## triclinic C₃₀H₂₆N₄S₄ (space group P1̄)
r2SCAN+rVV10 shifted to the HSE06 gap results
refractive index at 589 nm (at 19° from b): 1.80
refractive index at 589 nm (at 36° from a): 2.02
refractive index at 589 nm (at 33° from c): 2.06

## rhombohedral Sc₃BiTl₄Te₈ (space group R3̄m)
r2SCAN+rVV10 results
field gradient Vzz (Bi): -8.14 ×10²¹ V/m²
field gradient's asymmetry (Bi): 0.00
quadrupole coupling size (Bi): 83.0 MHz
highest NQR line (Bi): 13.8 MHz
field gradient Vzz (Sc): -0.35 ×10²¹ V/m²
field gradient's asymmetry (Sc): 0.67